1. Os₂TiSi (Fm3̄m, #225): r2SCAN cell volume 216.3 Å³, number of formula units Z 4